Computed values

crystal; space group; method; result
GeAs2Se4; R-3m, No. 166; vdW-DF-cx; "unit cell volume (hexagonal axes) 467.2 Å³; number of formula units Z 3"
AlGaNP; P3m1, No. 156; r2SCAN meta-GGA; "unit cell volume 61.99 Å³; number of atoms in the cell 4"
RhCr3Cd2Se8; C2/c, No. 15; r2SCAN meta-GGA; "unit cell volume 1253 Å³; number of formula units Z 4"
TaNF; P-6m2, No. 187; r2SCAN meta-GGA; "unit cell volume 217.3 Å³; number of atoms in the cell 18"
Pt2CuAl2; P3m1; r2SCAN meta-GGA; unit cell volume (Z = 1) 78.11 Å³
PtCoK2F6; P4/mmm, No. 123; WC; unit cell volume (10 atoms) 147.6 Å³
Al2GaInP4; Cm, No. 8; DFT (PBE); "unit cell volume 354.1 Å³; number of atoms in the cell 16"
MgCa; Pm-3m, No. 221; HSE12s; "unit cell volume 63.97 Å³; number of atoms in the cell 2; volume per atom 31.99 Å³"
YRu2GeSi; I4mm; SevenNet-0 (machine-learned potential); "unit cell volume (10 atoms) 174.6 Å³; volume per atom 17.46 Å³"
FeB-type TiSi; -; r2SCAN meta-GGA; unit cell volume (Z = 4) 118.1 Å³
Ag5Sr; F-43m, No. 216; HSE06 hybrid DFT; "unit cell volume 517.4 Å³; number of atoms in the cell 24"
Y3Lu; Pm-3m, No. 221; r2SCAN meta-GGA; unit cell volume (Z = 1) 128.6 Å³
AgNa2Cl3; I4/mmm, No. 139; AM05; unit cell volume (12 atoms) 266.5 Å³
GaTe; P-3m1, No. 164; r2SCAN+rVV10; "unit cell volume (Z = 2) 121.7 Å³; volume per atom 30.43 Å³"
In3Cd3P3Se2S; Cm, No. 8; HSE06 hybrid DFT; "unit cell volume (Z = 2) 639.9 Å³; volume per atom 26.66 Å³"
LiNi2AgSc4; R-3m, No. 166; HISS; unit cell volume (hexagonal axes, Z = 3) 422.3 Å³
ZnMgTe2; P3m1, No. 156; SevenNet-0 (machine-learned potential); "unit cell volume 128.0 Å³; number of atoms in the cell 4; volume per atom 31.99 Å³"
BiAgSrBa; F-43m, No. 216; TM; unit cell volume (Z = 4) 538.1 Å³
Mn3Pt4Zn; Pmmm; r2SCAN meta-GGA; unit cell volume (8 atoms) 117.0 Å³
Re3S4Br; P-1, No. 2; DFT (PBE); unit cell volume (Z = 2) 400.2 Å³
GaScYN3; P3m1, No. 156; optB88-vdW; "unit cell volume 71.40 Å³; number of atoms in the cell 6; volume per atom 11.90 Å³"
RhScLiAs; F-43m, No. 216; HSE06 hybrid DFT; "unit cell volume (Z = 4) 232.7 Å³; volume per atom 14.55 Å³"
Cs4TlIBr4; I4/m; DFT (PBE); "unit cell volume 994.4 Å³; number of formula units Z 2"
TiSiO4; Cmmm, No. 65; DFT (PBE); "unit cell volume 112.4 Å³; number of formula units Z 2; volume per atom 9.370 Å³"